Q: What does DFT-HSE06 give for antiperovskite Sc3InN [Pm-3m] (-3.6% uniaxial strain along [110])?
A: The lowest optical phonon at the zone centre (negative if imaginary) is 152.5 cm⁻¹.

Q: What does EAM (force field) give for WPtNi₂ [I4̄m2, no. 119]?
A: The lowest optical phonon at the zone centre (negative if imaginary) is 117.6 cm⁻¹.

Task: estimate the MACE-MPA-0 (machine-learned potential) result for HfSeH2 [R3m] (-2.25% biaxial strain in the (0001) plane).
Answer: lowest optical phonon at the zone centre (negative if imaginary) 155.2 cm⁻¹

Q: What does DFT-PBEsol give for Ta₂Ir₅RuGe₄ [I4/mmm, no. 139]?
A: The lowest optical phonon at the zone centre (negative if imaginary) is 69.26 cm⁻¹.

Q: What does Tersoff (force field) give for Ge₃Si₁₁ [R3m, no. 160] (+2.4% strain along [11̄00], no Poisson relaxation)?
A: The lowest optical phonon at the zone centre (negative if imaginary) is 54.26 cm⁻¹.

Q: What does PET-MAD-S 1.6 (machine-learned potential) give for Ag₄CaBi₂ [C2/m, no. 12]?
A: The lowest optical phonon at the zone centre (negative if imaginary) is 32.95 cm⁻¹.

Q: What does HISS give for CaHf₂Ir₂ [I4/mmm, no. 139]?
A: The lowest optical phonon at the zone centre (negative if imaginary) is 113.5 cm⁻¹.

Q: What does DFT-PBEsol give for BaSr₂S₃ [P3̄m1, no. 164]?
A: The lowest optical phonon at the zone centre (negative if imaginary) is 74.79 cm⁻¹, the mean lattice thermal conductivity at 300 K is 5.023 W/(m K), the lattice thermal conductivity across the c axis at 300 K is 5.034 W/(m K), the lattice thermal conductivity along the c axis at 300 K is 5.001 W/(m K) and the mean lattice thermal conductivity at 300 K with a single isotope of each element is 5.053 W/(m K).

Q: What does DFT-PBEsol give for RuPt [P4/mmm, no. 123] ([100], [001] shear strain component = +3.6%)?
A: The lowest optical phonon at the zone centre (negative if imaginary) is 152.1 cm⁻¹.

Task: estimate the DFT-r2SCAN result for Ag₂HgSiSTe₃ [Cm, no. 8].
Answer: lowest optical phonon at the zone centre (negative if imaginary) 22.94 cm⁻¹

Task: estimate the MACE-MPA-0 (machine-learned potential) result for WCoCu₄ [F4̄3m, no. 216].
Answer: lowest optical phonon at the zone centre (negative if imaginary) 62.35 cm⁻¹

In experiments on unstrained CaO (Fm-3m), the electronic permittivity is 3.4 (square of refractive index). In experiments on unstrained CaO (lime, Fm-3m), the refractive index is 1.838 (at 589 nm).
Q: What does r2SCAN+D3(BJ)-ATM give for CaO (-1.6% (111) biaxial strain)?
A: The lowest optical phonon at the zone centre (negative if imaginary) is 305.2 cm⁻¹, the mean electronic relative permittivity is 3.541, the long-wavelength refractive index (mean over directions) is 1.882 and the birefringence (extraordinary less ordinary index) is 0.012.

Q: What does DFT-PBEsol give for Ca₄AsPO [I4mm, no. 107]?
A: The lowest optical phonon at the zone centre (negative if imaginary) is 102.6 cm⁻¹, the mean electronic relative permittivity is 7.860, the mean lattice thermal conductivity at 300 K is 1.973 W/(m K), the lattice thermal conductivity across the c axis at 300 K is 2.198 W/(m K), the lattice thermal conductivity along the c axis at 300 K is 1.522 W/(m K) and the mean lattice thermal conductivity at 300 K with a single isotope of each element is 1.982 W/(m K).

Q: What does DFT-HSE06 give for Ti₂PtPdGa₂ [P6̄m2, no. 187] (at p = 12 GPa)?
A: The lowest optical phonon at the zone centre (negative if imaginary) is 60.49 cm⁻¹.

Measurements on unstrained ZnS (phase not stated) find an electronic permittivity of 5.2 (optical dielectric constant) and a refractive index of 2.35 (at 589 nm, 293 K). Measurements on unstrained ZnS (wurtzite, P63mc) find a size of the birefringence of 0.004 (single crystal, at 1400 nm).
Task: estimate the DFT-r2SCAN result for ZnS [P6₃mc, no. 186] (+3% biaxial strain in (0001), no Poisson relaxation).
Answer: lowest optical phonon at the zone centre (negative if imaginary) 18.21 cm⁻¹, mean electronic relative permittivity 5.440, long-wavelength refractive index (mean over directions) 2.332 and birefringence (extraordinary less ordinary index) -0.027

Q: What does DFT-HSE06 give for Li3Ga [Fm-3m] (-1.2% biaxial strain in the (110) plane)?
A: The lowest optical phonon at the zone centre (negative if imaginary) is 206.1 cm⁻¹.

Q: What does DFT-HSE06 give for CaMgAgY [F-43m]?
A: The lowest optical phonon at the zone centre (negative if imaginary) is 69.54 cm⁻¹.

Q: What does vdW-DF-cx give for CaAg₂InS₄ [I4̄2m, no. 121]?
A: The lowest optical phonon at the zone centre (negative if imaginary) is 45.64 cm⁻¹.

Q: What does DFT-HSE06 give for Mg6Tl2N [Fm-3m]?
A: The lowest optical phonon at the zone centre (negative if imaginary) is 64.25 cm⁻¹.

Task: estimate the MACE-MPA-0 (machine-learned potential) result for ordered Ge₂Se₂.₅S₀.₅ [C2/m, no. 12] (remark: doubtful: it relaxed to a cell whose proportions differ from the given one's by over 8%).
Answer: lowest optical phonon at the zone centre (negative if imaginary) -75.28 cm⁻¹

Q: What does DFT-r2SCAN give for Cs₂K₂Mg₄SbAs₃ [I4mm, no. 107] (+1.5% biaxial strain in (001), no Poisson relaxation)?
A: The lowest optical phonon at the zone centre (negative if imaginary) is 48.23 cm⁻¹.

Q: What does PET-OMat-S (machine-learned potential) give for SrLa₂Se₃ [P3̄m1, no. 164]?
A: The lowest optical phonon at the zone centre (negative if imaginary) is 80.73 cm⁻¹.

Q: What does DFT-HSE06 give for CsCl-type CoGa ([001], [110] shear strain component = +4.5%)?
A: The lowest optical phonon at the zone centre (negative if imaginary) is 212.4 cm⁻¹.

Q: What does DFT-PBEsol give for CsNa2YCl6 [R3]?
A: The lowest optical phonon at the zone centre (negative if imaginary) is 37.09 cm⁻¹, the mean electronic relative permittivity is 2.703, the long-wavelength refractive index (mean over directions) is 1.644 and the birefringence (extraordinary less ordinary index) is -0.006.

Task: estimate the PET-OMAD-S (machine-learned potential) result for LaBiO₂Br₂ [P4mm, no. 99] (remark: doubtful: it relaxed to a cell whose proportions differ from the given one's by over 8%).
Answer: lowest optical phonon at the zone centre (negative if imaginary) 50.40 cm⁻¹, mean lattice thermal conductivity at 300 K 2.861 W/(m K), lattice thermal conductivity across the c axis at 300 K 4.034 W/(m K), lattice thermal conductivity along the c axis at 300 K 0.515 W/(m K) and mean lattice thermal conductivity at 300 K with a single isotope of each element 2.871 W/(m K)

Q: What does DFT-r2SCAN give for Ga₄BAs₅ [R3m, no. 160] (+1% axial strain in the [112̄0] direction)?
A: The lowest optical phonon at the zone centre (negative if imaginary) is 48.85 cm⁻¹.

Q: What does DFT-r2SCAN give for BaRu2P2 [I4/mmm]?
A: The lowest optical phonon at the zone centre (negative if imaginary) is 76.59 cm⁻¹.

Task: estimate the DFT-r2SCAN result for Ba₂Cu₂STeSe [Cm, no. 8] (+1% (001) biaxial strain).
Answer: lowest optical phonon at the zone centre (negative if imaginary) 35.38 cm⁻¹

Q: What does r2SCAN+D3(BJ) give for IBr3 [P-1] (at 3 GPa)?
A: The lowest optical phonon at the zone centre (negative if imaginary) is 49.78 cm⁻¹.

Task: estimate the PET-MAD-S 1.6 (machine-learned potential) result for Ag₂InScSe₃S [P1, no. 1].
Answer: lowest optical phonon at the zone centre (negative if imaginary) 21.23 cm⁻¹

Task: estimate the HISS result for YV₂Ga₂ [I4/mmm, no. 139].
Answer: lowest optical phonon at the zone centre (negative if imaginary) 148.2 cm⁻¹

Task: estimate the DFT-PBEsol result for Fe₃As [Pm3̄m, no. 221].
Answer: lowest optical phonon at the zone centre (negative if imaginary) 141.6 cm⁻¹